When Mo3WSe4Te4 (space group P3m1) ([1-100]–[11-20] shear strain: +3.38%) is calculated with r2SCAN+D3(BJ), the ⟨d_NN⟩ is 2.611 angstrom, the minimum distance from Se to its nearest neighbors is 2.535 angstrom and the maximum distance from Se to its first-shell neighbors is 2.568 angstrom.
When the (100) surface of VCuK2Se4 (space group Fddd) (6.9 Å thick film) is calculated with r2SCAN, the ⟨d_NN⟩ is 2.569 angstrom, the vertical distance between the film's topmost and bottommost nuclei is 6.233 angstrom and the minimum interatomic distance is 2.249 angstrom.
We ran PBEsol on a (010)-oriented slab of FeMn5 (approximately 11 Å thick, with Cr on the outermost Mn sites) (remark: doubtful) and found that its ⟨d_NN⟩ is 2.401 angstrom, its thickness t measured between outermost atomic centres is 8.895 angstrom and its separation between a replacement atom and the closest atom in the rest of the thin film is 2.521 angstrom.
When a (100)-oriented slab of SnInZn2Ba (~9 Å thick, indexed on the ordered crystal's axes, outermost In replaced by Tl) is calculated with PBEsol, the ⟨d_NN⟩ is 2.871 angstrom, the thickness t measured between outermost atomic centres is 7.346 angstrom and the separation between a replacement atom and the closest atom in the rest of the thin film is 2.859 angstrom.
When Cd6S2SeTe3 (space group P3m1) (ε = +2% along [0001], all other strain components zero) is calculated with HSE06, the ⟨d_NN⟩ is 2.673 angstrom, the minimum distance from Se to its nearest neighbors is 2.683 angstrom and the maximum distance from Se to its first-shell neighbors is 2.704 angstrom.
We ran r2SCAN on the (001) surface of Cu6Pt (space group I4/mmm) (11.4 Å thick film) and found that its ⟨d_NN⟩ is 2.486 angstrom, its vertical distance between the film's topmost and bottommost nuclei is 9.749 angstrom and its minimum interatomic distance is 2.444 angstrom.
When AlCaF6 (space group Fm-3m) (ε = +1.5% along [111], all other strain components zero) is calculated with r2SCAN, the ⟨d_NN⟩ is 1.854 angstrom, the minimum distance from Ca to its nearest neighbors is 2.260 angstrom and the maximum distance from Ca to its first-shell neighbors is 2.260 angstrom.
We ran HSE06 on AlYO2S (space group P4mm) (constrained to the BiAlO2S lattice) and found that its ⟨d_NN⟩ is 2.075 angstrom and its avg. NN distance at the Y site (4 neighbors) is 2.278 angstrom.
We ran PBEsol on Hg4KRbCs6P4 (space group Cm) (constrained to the Cs6RbKAu4P4 lattice) and found that its ⟨d_NN⟩ is 2.962 angstrom and its avg. NN distance at the Hg site (2 neighbors) is 2.621 angstrom.
When Cr3Ge (space group Pm-3n) (ε = +1% along [111], all other strain components zero) is calculated with r2SCAN, the ⟨d_NN⟩ is 2.343 angstrom, the minimum distance from Ge to its nearest neighbors is 2.540 angstrom and the maximum distance from Ge to its first-shell neighbors is 2.551 angstrom.
We ran HSE06 on stannite copper cadmium tin sulphide (space group I-42m) (ε = +1% along [100], all other strain components zero) and found that its ⟨d_NN⟩ is 2.386 angstrom, its minimum distance from Cu to its nearest neighbors is 2.352 angstrom and its maximum distance from Cu to its first-shell neighbors is 2.352 angstrom.
When the (100) surface of Mg3WRh4 (space group I4/mmm) (10.9 Å film) is calculated with r2SCAN, the ⟨d_NN⟩ is 2.585 angstrom, the vertical distance between the film's topmost and bottommost nuclei is 9.252 angstrom and the minimum interatomic distance is 2.458 angstrom.
When the (010) surface of Au2RhNb2 (space group Immm) (8.0 Å thick film) is calculated with r2SCAN, the ⟨d_NN⟩ is 2.738 angstrom, the vertical distance between the film's topmost and bottommost nuclei is 6.182 angstrom and the minimum interatomic distance is 2.651 angstrom.
When an atomically thin sheet of PtSnS3Se (space group Cm) (2 ML) is calculated with r2SCAN+D3(BJ), the ⟨d_NN⟩ is 2.457 angstrom, the thickness t measured between outermost atomic centres is 8.925 angstrom and the mean spacing of neighbouring layers is 5.789 angstrom.
When the (010) surface of RbC (space group Pnma) (11.7 Å thick film) is calculated with PBEsol, the ⟨d_NN⟩ is 2.145 angstrom, the vertical distance between the film's topmost and bottommost nuclei is 10.42 angstrom and the minimum interatomic distance is 1.265 angstrom.
When Ti2Na2RbCsO6 (space group Amm2) (ε = +3.6% along [100], all other strain components zero) is calculated with r2SCAN, the ⟨d_NN⟩ is 2.139 angstrom, the minimum distance from Cs to its nearest neighbors is 2.969 angstrom and the maximum distance from Cs to its first-shell neighbors is 3.765 angstrom.
When the (100) surface of MnY2AsO8 (space group I-4m2) (3.5 Å thick film) is calculated with HSE06, the ⟨d_NN⟩ is 1.780 angstrom, the vertical distance between the film's topmost and bottommost nuclei is 2.567 angstrom and the minimum interatomic distance is 1.652 angstrom.
We ran HSE06 on the (010) surface of MgCdHgS3 (space group Imm2) (8.2 Å film) and found that its ⟨d_NN⟩ is 2.449 angstrom, its vertical distance between the film's topmost and bottommost nuclei is 6.561 angstrom and its minimum interatomic distance is 2.375 angstrom.
When the (001) surface of FeHfGe (space group P4/nmm) (12.4 Å thick film) is calculated with PBEsol, the ⟨d_NN⟩ is 2.492 angstrom, the vertical distance between the film's topmost and bottommost nuclei is 9.709 angstrom and the minimum interatomic distance is 2.412 angstrom.
We ran r2SCAN on Nb4Hf (space group R-3m) (constrained to the TiNb4 lattice) and found that its ⟨d_NN⟩ is 2.747 angstrom and its avg. NN distance at the Hf site (8 neighbors) is 2.887 angstrom.
When the (11-20) surface of HfNbCN (space group P3m1) (7.8 Å film) is calculated with r2SCAN, the ⟨d_NN⟩ is 2.128 angstrom, the vertical distance between the film's topmost and bottommost nuclei is 6.286 angstrom and the minimum interatomic distance is 1.979 angstrom.
We ran r2SCAN on the (110) surface of CuAu5 (space group P4/mmm) (8.1 Å thick film) and found that its ⟨d_NN⟩ is 2.749 angstrom, its vertical distance between the film's topmost and bottommost nuclei is 6.103 angstrom and its minimum interatomic distance is 2.612 angstrom.
When the (0001) surface of Au2Sb (space group P63/mmc) (17.1 Å thick film) is calculated with r2SCAN, the ⟨d_NN⟩ is 2.757 angstrom, the vertical distance between the film's topmost and bottommost nuclei is 16.20 angstrom and the minimum interatomic distance is 2.722 angstrom.
We ran PBEsol on IrLaH6 (space group R-3m) (constrained to the LaCrH6 lattice) and found that its ⟨d_NN⟩ is 1.773 angstrom and its avg. NN distance at the Ir site (6 neighbors) is 1.663 angstrom.
When zinc-blende magnesium selenide ((111) biaxial strain, ε_∥ = +2.25%, ε_⊥ = 0) is calculated with r2SCAN, the ⟨d_NN⟩ is 2.598 angstrom, the minimum distance from Mg to its nearest neighbors is 2.598 angstrom and the maximum distance from Mg to its first-shell neighbors is 2.615 angstrom.
We ran PBEsol on a (001)-oriented slab of nickel monosilicide (approximately 11 Å thick, with Pt on the outermost Ni sites) and found that its ⟨d_NN⟩ is 2.279 angstrom, its thickness t measured between outermost atomic centres is 10.22 angstrom and its separation between a replacement atom and the closest atom in the rest of the thin film is 2.386 angstrom.
We ran HSE06 on Zn4Cd4Se7Te (space group P3m1) ([11-20]–[0001] shear strain: +6.75%) and found that its ⟨d_NN⟩ is 2.544 angstrom, its minimum distance from Zn to its nearest neighbors is 2.469 angstrom and its maximum distance from Zn to its first-shell neighbors is 2.558 angstrom.
We ran r2SCAN on Ti3Pd5 (space group P4/mmm) (+1.6% biaxial strain in the (110) plane, other dimensions held) and found that its ⟨d_NN⟩ is 2.669 angstrom, its minimum distance from Ti to its nearest neighbors is 2.613 angstrom and its maximum distance from Ti to its first-shell neighbors is 3.302 angstrom.
When the (110) surface of Heusler InPd2Mn (8.9 Å thick film) is calculated with r2SCAN, the ⟨d_NN⟩ is 2.698 angstrom, the vertical distance between the film's topmost and bottommost nuclei is 7.143 angstrom and the minimum interatomic distance is 2.643 angstrom.